{"compound": "MgNiGe2O6", "space_group": "C2/c, No. 15", "method": "r²SCAN+U", "B_0 [GPa]": 122}